C$_{6}$H$_{8}$N$_{2}$O$_{3}$ (P-1) by r2SCAN+rVV10 → electron density of states mass 7.5 m_e, effective density of conduction states at 300 K 5.2e+20 per cm³, distance to the next conduction band 0.07 eV, hole mass 3.8 m_e, hole density of states mass 5.7 m_e, effective density of valence states at 300 K 3.4e+20 per cm³
Cs$_{2}$Hg$_{2}$F$_{7}$ (P-1) by DFT-r2SCAN → electron density of states mass 7.7 m_e, effective density of conduction states at 300 K 5.3e+20 per cm³, distance to the next conduction band of its spin 3.04 eV, distance to the conduction bottom of the other spin 2.94 eV, hole mass 2.7 m_e, hole density of states mass 4.0 m_e
Sr2(CN2)Br2 (C2/m) by DFT-r2SCAN → electron density of states mass 0.44 m_e, effective density of conduction states at 300 K 7.4e+18 per cm³, distance to the next conduction band 0.65 eV, hole mass 2.0 m_e, hole density of states mass 2.8 m_e, effective density of valence states at 300 K 1.1e+20 per cm³
Rb$_{5}$GeP$_{3}$ (Pnma) by r2SCAN+rVV10 → electron density of states mass 1.7 m_e, effective density of conduction states at 300 K 5.3e+19 per cm³, distance to the next conduction band 0.00 eV, hole mass 3.2 m_e, hole density of states mass 4.2 m_e, effective density of valence states at 300 K 2.2e+20 per cm³
Tl$_{3}$GdI$_{6}$ (C2) by r2SCAN+rVV10 → electron density of states mass 27 m_e, effective density of conduction states at 300 K 3.5e+21 per cm³, distance to the next conduction band of its spin 0.03 eV, distance to the conduction bottom of the other spin 0.78 eV, hole mass 0.68 m_e, hole density of states mass 0.47 m_e
KLiSnAs$_{2}$ (C2/m) by r2SCAN+rVV10 → electron density of states mass 0.15 m_e, effective density of conduction states at 300 K 1.4e+18 per cm³, distance to the next conduction band 1.08 eV, hole mass 0.89 m_e, hole density of states mass 2.7 m_e, effective density of valence states at 300 K 1.1e+20 per cm³
C$_{5}$H$_{5}$AuClNO (P-1) by r2SCAN+rVV10 → electron density of states mass 6.5 m_e, effective density of conduction states at 300 K 4.1e+20 per cm³, distance to the next conduction band 0.18 eV, hole mass 9.5 m_e, hole density of states mass 7.4 m_e, effective density of valence states at 300 K 5.1e+20 per cm³
Si (C2/m) by DFT-r2SCAN → electron density of states mass 0.53 m_e, effective density of conduction states at 300 K 9.8e+18 per cm³, distance to the next conduction band 0.95 eV, hole mass 0.29 m_e, hole density of states mass 0.29 m_e, effective density of valence states at 300 K 4e+18 per cm³; vs experimental value: Si (phase not stated): hole mass = 0.16 m_e (lowest hole mass)
C8H9NO3 (P21) by r2SCAN+rVV10 → electron density of states mass 3.0 m_e, effective density of conduction states at 300 K 1.3e+20 per cm³, distance to the next conduction band 0.12 eV, hole mass 2.7 m_e, hole density of states mass 3.2 m_e, effective density of valence states at 300 K 1.4e+20 per cm³
TlIn$_{2}$GaSe$_{4}$ (I222) by r2SCAN+rVV10 → electron density of states mass 0.41 m_e, effective density of conduction states at 300 K 6.5e+18 per cm³, distance to the next conduction band 1.67 eV, hole mass 0.49 m_e, hole density of states mass 0.67 m_e, effective density of valence states at 300 K 1.4e+19 per cm³
LaPN$_{2}$ (C2/c) by DFT-r2SCAN → electron density of states mass 1.2 m_e, effective density of conduction states at 300 K 3.2e+19 per cm³, distance to the next conduction band 0.28 eV, hole mass 1.7 m_e, hole density of states mass 3.8 m_e, effective density of valence states at 300 K 1.9e+20 per cm³
C$_{10}$H$_{6}$CaN$_{4}$O$_{4}$ (I4$_{1}$/amd) by r2SCAN+rVV10 → electron density of states mass 7.2 m_e, effective density of conduction states at 300 K 4.8e+20 per cm³, distance to the next conduction band 0.00 eV, hole mass 7.7 m_e, hole density of states mass 14 m_e, effective density of valence states at 300 K 1.3e+21 per cm³
MgHfV$_{2}$O$_{6}$ (P1) by r2SCAN+U → electron density of states mass 16 m_e, effective density of conduction states at 300 K 1.7e+21 per cm³, distance to the next conduction band of its spin 0.19 eV, hole mass 16 m_e, hole density of states mass 20 m_e, effective density of valence states at 300 K 2.2e+21 per cm³
SrCeBr6 (C2/c) by r2SCAN+rVV10 → electron density of states mass 40 m_e, effective density of conduction states at 300 K 6.3e+21 per cm³, distance to the next conduction band 0.00 eV, hole mass 4.9 m_e, hole mass within layers 10 m_e, hole density of states mass 6.3 m_e
willemite (Zn$_{2}$SiO$_{4}$) by DFT-r2SCAN → electron density of states mass 0.39 m_e, effective density of conduction states at 300 K 6.1e+18 per cm³, distance to the next conduction band 2.74 eV, hole mass 5.0 m_e, hole density of states mass 4.0 m_e, effective density of valence states at 300 K 2e+20 per cm³
K$_{4}$BeAs$_{2}$ (R-3m) by r2SCAN+rVV10 → electron density of states mass 0.29 m_e, effective density of conduction states at 300 K 3.9e+18 per cm³, distance to the next conduction band 1.87 eV, hole mass 4.6 m_e, hole density of states mass 16 m_e, effective density of valence states at 300 K 1.6e+21 per cm³
Li$_{2}$Fe$_{2}$Mo$_{3}$O$_{12}$ (Pbcn) by r2SCAN+U → electron density of states mass 11 m_e, effective density of conduction states at 300 K 8.6e+20 per cm³, distance to the next conduction band of its spin 0.00 eV, hole density of states mass 23 m_e, effective density of valence states at 300 K 2.8e+21 per cm³, distance to the next valence band of its spin 0.00 eV
K$_{3}$YSi$_{2}$O$_{7}$ (P6$_{3}$/mmc) by DFT-r2SCAN → electron density of states mass 0.61 m_e, effective density of conduction states at 300 K 1.2e+19 per cm³, distance to the next conduction band 0.44 eV, hole mass 2.2 m_e, hole density of states mass 3.8 m_e, effective density of valence states at 300 K 1.9e+20 per cm³
Pb$_{2}$TmSbO$_{6}$ (C2/m) by DFT-r2SCAN → electron density of states mass 0.39 m_e, effective density of conduction states at 300 K 6.1e+18 per cm³, distance to the next conduction band 1.33 eV
CsYSe$_{4}$ (P4/nbm) by r2SCAN+rVV10 → electron density of states mass 2.0 m_e, effective density of conduction states at 300 K 7e+19 per cm³, distance to the next conduction band 0.31 eV, hole mass 0.46 m_e, hole density of states mass 1.1 m_e, effective density of valence states at 300 K 3e+19 per cm³
Na3ScTi2Se6 (C2/m) by DFT-r2SCAN → electron density of states mass 2.3 m_e, effective density of conduction states at 300 K 8.9e+19 per cm³, distance to the next conduction band of its spin 0.08 eV, hole mass 16 m_e, hole density of states mass 12 m_e, effective density of valence states at 300 K 1.1e+21 per cm³
AgInZrSe$_{3}$ (P2$_{1}$/m) by r2SCAN+rVV10 → electron density of states mass 4.0 m_e, effective density of conduction states at 300 K 2e+20 per cm³, distance to the next conduction band 0.14 eV, hole mass 0.42 m_e, hole density of states mass 0.43 m_e, effective density of valence states at 300 K 7.1e+18 per cm³
CsAu2PS4 (I222) by r2SCAN+rVV10 → electron density of states mass 1.0 m_e, effective density of conduction states at 300 K 2.6e+19 per cm³, distance to the next conduction band 0.73 eV, hole mass 0.77 m_e, hole density of states mass 0.87 m_e, effective density of valence states at 300 K 2e+19 per cm³
CaB3O4(OH)3·H2O (P21) by DFT-r2SCAN → electron density of states mass 0.57 m_e, effective density of conduction states at 300 K 1.1e+19 per cm³, distance to the next conduction band 0.95 eV, hole mass 14 m_e, hole density of states mass 16 m_e, effective density of valence states at 300 K 1.6e+21 per cm³
RbKFeBr4 (P-1) by r2SCAN+U+rVV10 → electron density of states mass 26 m_e, effective density of conduction states at 300 K 3.4e+21 per cm³, distance to the next conduction band of its spin 0.00 eV, hole mass 47 m_e, hole density of states mass 17 m_e, effective density of valence states at 300 K 1.7e+21 per cm³
RbVOCl$_{4}$ (C2) by r2SCAN+rVV10 → electron density of states mass 8.6 m_e, effective density of conduction states at 300 K 6.3e+20 per cm³, distance to the next conduction band 1.35 eV, hole mass 3.8 m_e, hole density of states mass 7.5 m_e, effective density of valence states at 300 K 5.1e+20 per cm³
C$_{4}$H$_{10}$Cl$_{2}$S$_{2}$Zn (P2$_{1}$/c) by r2SCAN+rVV10 → electron density of states mass 5.7 m_e, effective density of conduction states at 300 K 3.4e+20 per cm³, distance to the next conduction band 0.00 eV, hole mass 5.0 m_e, hole density of states mass 6.6 m_e, effective density of valence states at 300 K 4.2e+20 per cm³
C40H24F4N2O8Rh2 (P-1) by r2SCAN+rVV10 → electron density of states mass 6.2 m_e, effective density of conduction states at 300 K 3.9e+20 per cm³, distance to the next conduction band 1.12 eV, hole mass 1.9 m_e, hole density of states mass 6.0 m_e, effective density of valence states at 300 K 3.7e+20 per cm³
Pb$_{2}$MgPuO$_{8}$ (Cmmm) by DFT-r2SCAN → electron density of states mass 12 m_e, effective density of conduction states at 300 K 1e+21 per cm³, distance to the next conduction band of its spin 0.12 eV, hole mass 5.2 m_e, hole density of states mass 7.3 m_e, effective density of valence states at 300 K 5e+20 per cm³
Li$_{2}$MgPdF$_{6}$ (P1) by DFT-r2SCAN → electron density of states mass 19 m_e, effective density of conduction states at 300 K 2.1e+21 per cm³, distance to the next conduction band 3.70 eV, hole mass 14 m_e, hole density of states mass 17 m_e, effective density of valence states at 300 K 1.7e+21 per cm³
Sc$_{3}$SnS$_{6}$ (R-3) by DFT-r2SCAN → electron density of states mass 0.78 m_e, effective density of conduction states at 300 K 1.7e+19 per cm³, distance to the next conduction band 0.73 eV, hole mass 0.92 m_e, hole density of states mass 1.2 m_e, effective density of valence states at 300 K 3.2e+19 per cm³
ordered Mg$_{0.5}$Cd$_{0.5}$Cr$_{2}$Se$_{4}$ (F-43m) by DFT-r2SCAN → electron density of states mass 0.77 m_e, effective density of conduction states at 300 K 1.7e+19 per cm³, distance to the next conduction band of its spin 0.16 eV, distance to the conduction bottom of the other spin 0.34 eV, hole mass 2.9 m_e, hole density of states mass 4.8 m_e